When mobile holes (h⁺) in tribarium silicate (P-43m) is calculated with HSE06 + spin-orbit coupling, the maximum PF/τ at 300 K is 69 ×10¹⁰ W/(m K² s), the maximum PF/τ at 600 K is 110 ×10¹⁰ W/(m K² s) and the maximum PF/τ at 900 K is 130 ×10¹⁰ W/(m K² s).
We ran r2SCAN meta-GGA on Ga2Al2PAs3 (Fmm2) and found that its average electronic part of the relative permittivity is 9.349 and its long-wavelength index of refraction (isotropic average) is 3.058.
We ran r2SCAN meta-GGA on a (100)-oriented film of TiCo4Ge6 (film thickness ~9 Å, plane indexed on the ordered lattice) (remark: doubtful) and found that its E_vac − EF is 4.51 eV.
We ran r2SCAN+U on NaCu3O2 (Ibam) (temperature: 300) and found that its r2SCAN+U Boltzmann-transport lattice thermal conductivity κl along the highest-κ direction at 300 K is 4.62 W/(m K), its average κL at 300 K without isotope scattering (r2SCAN+U, phonon BTE) is 3.54 W/(m K), its four-phonon contribution to the total scattering rate of heat-carrying phonons at 300 K (BTE, r2SCAN+U) is 26.9 %, its mean free path at which the normalized cumulative κph reaches 0.5 at 300 K in r²SCAN+U BTE calculations is 9.2 nm, its a-axis lattice thermal conductivity κ_lat at 300 K (r2SCAN+U, phonon BTE) is 2.37 W/(m K) and its b-axis κL at 300 K from the phonon BTE with r2SCAN+U is 3.54 W/(m K).
We ran HSE06 hybrid DFT on a vacant In site in In2SnO5 (Cmcm) (remark: further charges may be stable) and found that its (-2/-3) charge transition level above the VBM is 2.54 eV and its (-2/-3) charge transition level below the CBM is 0.38 eV.
When Sr3Ga2 (P4/mbm) is calculated with r2SCAN meta-GGA, the bulk resistivity times mean free path along the axis where the product is largest is 34.3 ×10⁻¹⁶ Ω m² and the degree of spin polarization of the current is -12 %.
We ran r2SCAN meta-GGA on Ba7Ta3O15 (P1) and found that its V/N is 16.6 Å³/atom.
We ran r2SCAN+rVV10 on a-Zn0.55Sn0.3In0.15O1.375 (remark: a learned potential made the glass) and found that its harmonic vibrational heat capacity per unit mass at 500 K is 0.486 kJ/(kg K) and its harmonic vibrational heat capacity per unit mass at 600 K is 0.500 kJ/(kg K).
When Ga 2p in InGa3O6 (P-1) (reference: gallium, in space group 64) is calculated with r2SCAN meta-GGA, the electron binding energy with the valence band edge Ev taken as zero is 1115.35 eV, the core-electron binding energy shift (ΔCEBE) is -1.05 eV, the initial-state contribution to the core-level shift is -3.22 eV and the final-state contribution to the core-level shift is 2.18 eV.
When Sr2Sn(001) (Pnma) on a LiCl(100) (Fm-3m) substrate is calculated with r2SCAN+rVV10 with HSE06 band edges, the valence band lineup (Sr2Sn measured from LiCl) is 5.66 eV and the conduction band lineup (Sr2Sn measured from LiCl) is -1.71 eV.
We ran PET-MAD-S 1.6 (machine-learned potential) on Ga3AlBSb5 (R3m) and found that its frequency of the lowest Γ-point optical mode (negative values denote imaginary frequencies) is 38.25 1/cm.
We ran r2SCAN meta-GGA on Sc6PtBi2 (P-62m) and found that its site-projected magnetic moment of Pt is 0.12 μ_B and its site-projected magnetic moment of Bi is -0.04 μ_B.